Simulation summary

crystal	symmetry	theory	result
Ca2MnRhO6	C2/m	r2SCAN+U	cell volume 217.6 Å³; number of formula units Z 2
HfGeO4	P-421m	DFT-r2SCAN	volume of the unit cell 130.2 Å³; number of formula units Z 2
B5P2As2Sb	Imm2	GFN1-xTB (tight binding)	volume of the conventional unit cell (20 atoms) 263.7 Å³
LiYSb2	P4/nmm	r2SCAN+rVV10	cell volume V 193.4 Å³; number of atoms in the cell 8
CsLi3O2	P63/mmc	DFT-r2SCAN	cell volume V (12 atoms) 175.4 Å³
Ag4Au5In	P4/mmm	DFT-r2SCAN	cell volume 180.6 Å³; number of formula units Z 1
Ba2In2Se5	Pbca	revTPSS	unit cell volume 2229 Å³; number of atoms in the cell 72; volume per atom 30.96 Å³
(H3O)Cl3·H2O	P21/m	r2SCAN+D4	conventional cell volume 289.2 Å³; number of atoms in the cell 20